DFT results

[BEEF-vdW] Co3Ru2 [P4/mmm] (remark: doubtful): unit-cell volume = 121.5 Å³, number of formula units Z = 2, volume per atom = 12.15 Å³
[PBE] Rh-Au-Bi compound RhAuBi4 [I422]: unit-cell volume = 310.4 Å³, number of formula units Z = 2
[PBEsol] gold silver antimonide (AuAg2Sb) [P-6m2]: unit-cell volume (4 atoms) = 76.74 Å³
[PBE] Ga2InPAs2 [P3m1]: unit-cell volume (6 atoms) = 147.9 Å³